First-principles data

Crystal & Symmetry & System & Functional & Result \\
\hline
RbTbSe$_2$ & R$\bar{3}$m & calculated at 300 K & r²SCAN+rVV10 & frequency below which heat is carried in 100 nm grains (50%) 58 cm-1; frequency below which heat is carried in 100 nm grains (90%) 130 cm-1 \\
Y5Ge4 & Cmce & at 300 K & r2SCAN & frequency below which heat is carried in 100 nm grains (50%) 60 cm-1; frequency below which heat is carried in 100 nm grains (90%) 138 cm-1 \\
Ca$_6$ZrO$_8$ & Fm$\bar{3}$m & calculated at 600 K & r2SCAN & frequency below which heat is carried in 100 nm grains (50%) 95 cm-1; frequency below which heat is carried in 100 nm grains (90%) 253 cm-1 \\
SnSi$_2$O$_6$ & C2/c & calculated at 300 K & r2SCAN & frequency below which heat is carried in 100 nm grains (50%) 97 cm-1; frequency below which heat is carried in 100 nm grains (90%) 297 cm-1 \\
Nb$_2$FePtSn$_2$ & I$\bar{4}$2d & calculated at 600 K & r2SCAN & frequency below which heat is carried in 100 nm grains (50%) 68 cm-1; frequency below which heat is carried in 100 nm grains (90%) 189 cm-1 \\
HgZnS$_2$ & Pmn2$_1$ & calculated at 300 K & r2SCAN & frequency below which heat is carried in 100 nm grains (50%) 71 cm-1; frequency below which heat is carried in 100 nm grains (90%) 151 cm-1 \\
ZnInGaSe2S2 & C2 & at 600 K & r2SCAN & frequency below which heat is carried in 100 nm grains (50%) 45 cm-1; frequency below which heat is carried in 100 nm grains (90%) 80 cm-1 \\
CaB2O4 & Pbcn & at 300 K & r2SCAN & frequency below which heat is carried in 100 nm grains (90%) 835 cm-1 \\
CdCl2-type MnCl$_2$ & - & calculated at 300 K & r²SCAN+U+rVV10 & frequency below which heat is carried in 100 nm grains (50%) 69 cm-1; frequency below which heat is carried in 100 nm grains (90%) 157 cm-1 \\
Y$_3$O$_4$Cl & Cmcm & calculated at 300 K & r2SCAN & frequency below which heat is carried in 100 nm grains (50%) 127 cm-1; frequency below which heat is carried in 100 nm grains (90%) 377 cm-1 \\
WOBr$_4$ & I4 & calculated at 600 K & r²SCAN+rVV10 & frequency below which heat is carried in 100 nm grains (50%) 81 cm-1; frequency below which heat is carried in 100 nm grains (90%) 839 cm-1 \\
Y$_2$CSe & R3m & calculated at 600 K & r2SCAN & frequency below which heat is carried in 100 nm grains (50%) 106 cm-1; frequency below which heat is carried in 100 nm grains (90%) 187 cm-1 \\
NaLuCl4 & Pbcn & at 300 K & r²SCAN+rVV10 & frequency below which heat is carried in 100 nm grains (50%) 30 cm-1; frequency below which heat is carried in 100 nm grains (90%) 121 cm-1 \\
Sr$_3$Ca$_5$Te$_8$ & R$\bar{3}$m & calculated at 300 K & r²SCAN+rVV10 & frequency below which heat is carried in 100 nm grains (50%) 58 cm-1; frequency below which heat is carried in 100 nm grains (90%) 98 cm-1 \\
GdFeO3-type BiMnO$_3$ & - & calculated at 300 K & r²SCAN+U & frequency below which heat is carried in 100 nm grains (50%) 84 cm-1; frequency below which heat is carried in 100 nm grains (90%) 396 cm-1 \\
MgAlO(PO4) & P21/c & at 600 K & r2SCAN & frequency below which heat is carried in 100 nm grains (50%) 83 cm-1; frequency below which heat is carried in 100 nm grains (90%) 271 cm-1 \\
ZnPtF$_6$ & R$\bar{3}$ & calculated at 600 K & r2SCAN & frequency below which heat is carried in 100 nm grains (50%) 61 cm-1; frequency below which heat is carried in 100 nm grains (90%) 154 cm-1 \\
GeO & P2$_1$2$_1$2$_1$ & calculated at 600 K & r2SCAN & frequency below which heat is carried in 100 nm grains (50%) 52 cm-1; frequency below which heat is carried in 100 nm grains (90%) 211 cm-1 \\
In$_2$VTe$_4$ & P$\bar{3}$m1 & calculated at 300 K & r²SCAN+rVV10 & frequency below which heat is carried in 100 nm grains (50%) 45 cm-1; frequency below which heat is carried in 100 nm grains (90%) 79 cm-1 \\
LiMnPO$_4$ & Cmcm & calculated at 600 K & r²SCAN+U & frequency below which heat is carried in 100 nm grains (50%) 100 cm-1; frequency below which heat is carried in 100 nm grains (90%) 312 cm-1 \\
ErPO$_4$ & I4$_1$/amd & calculated at 300 K & r2SCAN & frequency below which heat is carried in 100 nm grains (50%) 87 cm-1; frequency below which heat is carried in 100 nm grains (90%) 201 cm-1 \\
MgFeGaO$_4$ & Imma & calculated at 300 K & r²SCAN+U & frequency below which heat is carried in 100 nm grains (50%) 101 cm-1; frequency below which heat is carried in 100 nm grains (90%) 267 cm-1 \\
inverse trirutile Cr$_2$WO$_6$ & - & calculated at 600 K & r²SCAN+U & frequency below which heat is carried in 100 nm grains (50%) 106 cm-1; frequency below which heat is carried in 100 nm grains (90%) 306 cm-1 \\
NaMnP & P4/nmm & calculated at 600 K & r2SCAN & frequency below which heat is carried in 100 nm grains (50%) 78 cm-1; frequency below which heat is carried in 100 nm grains (90%) 164 cm-1 \\
SrAs$_2$O$_6$ & P6$_3$/mcm & calculated at 600 K & r2SCAN & frequency below which heat is carried in 100 nm grains (50%) 106 cm-1; frequency below which heat is carried in 100 nm grains (90%) 376 cm-1 \\
NiHfCl$_6$ & P$\bar{3}$1c & calculated at 600 K & r²SCAN+U+rVV10 & frequency below which heat is carried in 100 nm grains (50%) 39 cm-1; frequency below which heat is carried in 100 nm grains (90%) 76 cm-1 \\
Ba$_6$CeO$_8$ & Fm$\bar{3}$m & calculated at 300 K & r2SCAN & frequency below which heat is carried in 100 nm grains (50%) 59 cm-1; frequency below which heat is carried in 100 nm grains (90%) 328 cm-1 \\
La$_2$OSeF$_2$ & R$\bar{3}$m & calculated at 300 K & r2SCAN & frequency below which heat is carried in 100 nm grains (50%) 73 cm-1; frequency below which heat is carried in 100 nm grains (90%) 152 cm-1 \\
Cu2CdSiSe3S & Cm & at 300 K & r2SCAN & frequency below which heat is carried in 100 nm grains (50%) 37 cm-1; frequency below which heat is carried in 100 nm grains (90%) 76 cm-1 \\
CuInSiS$_4$ & I$\bar{4}$ & calculated at 600 K & r2SCAN & frequency below which heat is carried in 100 nm grains (50%) 47 cm-1; frequency below which heat is carried in 100 nm grains (90%) 68 cm-1 \\
CuInTe$_2$ & Pmn2$_1$ & calculated at 300 K & r²SCAN+rVV10 & frequency below which heat is carried in 100 nm grains (50%) 39 cm-1; frequency below which heat is carried in 100 nm grains (90%) 79 cm-1 \\
NaLi2PO4 & Pnma & at 600 K & r2SCAN & frequency below which heat is carried in 100 nm grains (50%) 88 cm-1; frequency below which heat is carried in 100 nm grains (90%) 275 cm-1 \\